Au2AgIn (Pmmn) by r2SCAN (remark: metallic, and in good metals electrons carry most of the heat) → K/μ 5.71, longitudinal wave speed cL 3.15 km/s, vt 1.19 km/s, Debye velocity 1.35 km/s, Debye temperature (ΘD) 152 K, theoretical minimum κL 0.44 W m-1 K-1
Sr3As4 (Fdd2), (100) surface, ending in 2 As over 3 Sr, from the bulk band edges by HSE06 → surface EA 2.99 eV
triclinic MnGa2TeS3 (P1, No. 1) by r2SCAN → critical temperature for antiferromagnetic order 21 K, MFA critical temperature Tc 28 K, ΘCW -42 K, energy span of the magnon dispersion 3.6 meV, largest spin-wave velocity 2.8 km/s, lowest magnon velocity 1.0 km/s
tetragonal Mg2Cd3Se5 (I-4m2, No. 119), Li replacing Cd (LiCd), site 4e at 0 0 0.2 by r²SCAN+rVV10 with HSE06 band edges (remark: further charges may be stable) → PL band width W(300 K) for electron capture by the 0 state 0.38 eV
orthorhombic ZrSnSeS3 (Pmn2_1, No. 31) by HSE06 → calculated smallest direct band-gap energy Eg,dir 1.32 eV, calculated Eg (with SOC) 0.76 eV, calculated lowest direct energy gap with spin–orbit effects 1.28 eV
triclinic RbZnBP2O8 (P-1, No. 2) by r2SCAN → energy separation between the two highest valence bands 0.00 eV
Gd2Sc2Ge2O (I4/mmm) by r2SCAN → average net Bader charge per Gd atom 1.40 e, average net Bader charge per Sc atom 1.54 e, average net Bader charge per Ge atom -2.19 e, average net Bader charge per O atom -1.49 e
monoclinic LiCaMgSiN3 (C2/m, No. 12), at 600 K by r2SCAN → cubic-to-harmonic force ratio in percent at classical thermal displacements 20, percentage contribution of four-phonon processes to the scattering of heat-carrying phonons 18, percentage of lattice thermal conductivity from wave-like tunnelling 29
(1 1 0)-oriented FeB-type zirconium monogermanide surface, 5.1 Å film by r2SCAN → E_vac − EF 4.04 eV
RhPd4Pt5 (P4/mmm) by r2SCAN → log-log slope of magnetic moment versus volume 6.29, bulk modulus −V(∂P/∂V) 224 GPa
orthorhombic Sc2MoRu3 (Cmmm, No. 65) by r2SCAN → formation energy from the elements -0.43 eV atom⁻¹
orthorhombic Cs2Li3GaS4 (Ibam, No. 72) by r2SCAN → average volume per atom 23.8 Å³ per atom
tetragonal ScTiCu4Al2 (I4_1/amd, No. 141) by r2SCAN → bulk modulus B 133 GPa
VNi2Al (Fm-3m), Hg substituting for Al, 1 in 8 by LDA (remark: doubtful: it includes the strain energy of another functional's geometry) → substitution energy E_sub 1.55 eV
Ba3V2S8 (R-3m) by r²SCAN+rVV10 → average net Bader charge per Ba atom 1.54 e, average net Bader charge per V atom 1.62 e, average net Bader charge per S atom -0.98 e
rhombohedral CdAlSbTe (R3m, No. 160), electron trapped by its own lattice distortion by r²SCAN+rVV10 (remark: no self-trapped carrier was found) → energy gain of the trapped state over the delocalized state 0.00 eV
monoclinic Sr2PuHfO6 (C2/m, No. 12) by r2SCAN → net magnetization 0.40 Bohr magnetons per atom
La2Al2GeS8 (Cmc21), at 600 K by r2SCAN → frequency ω at which the normalized cumulative κL of 100 nm grains reaches 50% 41 cm⁻¹, frequency ω at which the normalized cumulative κL of 100 nm grains reaches 90% 155 cm⁻¹
Zn4OF6 (P42/nmc), electrons by r²SCAN + SOC → thermoelectric power (TEP) at 900 K with doping of 1e+18 per cubic centimetre -519 uV/K, thermoelectric power (TEP) at 900 K with doping of 1e+19 per cubic centimetre -323 uV/K, thermoelectric power (TEP) at 900 K with doping of 1e+20 per cubic centimetre -144 uV/K
monoclinic YCd4O(BO3)3 (Cm, No. 8) by PBEsol → formation energy from the elements -2.06 eV atom⁻¹
monoclinic Mg2Se3O8 (C2/c, No. 15) by r2SCAN → strongest infrared line wavenumber 28 cm⁻¹, maximum IR mode intensity 1056 km/mol, total IR intensity 7970 km/mol, max. polar LO freq. 878 cm⁻¹
La2VN2 (C2/m) by r2SCAN → bulk modulus −V(∂P/∂V) 80.5 GPa
tetragonal CuGa5Te8 (P-42m, No. 111), temperature: 600, bands: hse06, carriers: holes, doping: 19 by phonons at Γ and the response to a field (r²SCAN+rVV10) → DC dielectric constant specified in the AMSET settings 13.2, effective polar-mode energy Epo 23 meV
Cu3PdNi4 (R-3m) by EAM (force field) → average volume per atom 11.8 Å³ per atom
orthorhombic CrPo2 (Pnnm, No. 58) by r²SCAN+rVV10 → bare plasma frequency ωpl 2.49 eV, rms band velocity at the Fermi level 3.50 ×10⁵ m/s, ρ0 × λ 30.3 ×10⁻¹⁶ Ω m², smallest intraband plasma frequency 2.36 eV, Drude plasma energy (maximum over directions) 2.55 eV, electrical resistivity times electron mean free path (ρ·λ) for transport along the best axis 27.6 ×10⁻¹⁶ Ω m²
orthorhombic La6In5Ga (Cmmm, No. 65) by r2SCAN → reflectivity (450 nm) 58 %, reflectivity (550 nm) 62 %, reflectivity (633 nm) 57 %, reflectivity (650 nm) 57 %
monoclinic SrTa2O6 (strontium metatantalate) (C2/m, No. 12), at 600 K by r2SCAN → cubic-to-harmonic force ratio in percent at classical thermal displacements 20, percentage contribution of four-phonon processes to the scattering of heat-carrying phonons 10, percentage of lattice thermal conductivity from wave-like tunnelling 9
Heusler Ru2MnSi by AM05 → formation energy from the elements -0.49 eV atom⁻¹
rhombohedral Ni2ScSbO6 (R3, No. 146) by r²SCAN+U → average on-site force constant of Ni 199 N/m, average on-site force constant of Sc 240 N/m, average on-site force constant of Sb 568 N/m, average on-site force constant of O 220 N/m
tetragonal Li2TlAlTe4 (I-4, No. 82) by r²SCAN+rVV10 → formation energy from the elements -0.67 eV atom⁻¹
monoclinic Sc2IrGe2 (C2/m, No. 12) by r2SCAN → bare plasma frequency ωpl 2.94 eV, rms band velocity at the Fermi level 3.85 ×10⁵ m/s, ρ0 × λ 24.1 ×10⁻¹⁶ Ω m², smallest intraband plasma frequency 2.26 eV, Drude plasma energy (maximum over directions) 3.66 eV, electrical resistivity times electron mean free path (ρ·λ) for transport along the best axis 17.9 ×10⁻¹⁶ Ω m²
monoclinic NiAu2InO6 (C2/c, No. 15) by r²SCAN+U and HSE06 → electronic part of the relative permittivity (εel) 6.74, ionic dielectric constant ε_ion 4.72, real part of the refractive index 2.60, optical anisotropy Δn 0.647, below-gap reflectance 0.197, electronic contribution to the polarizability 18.6 Å³ per formula unit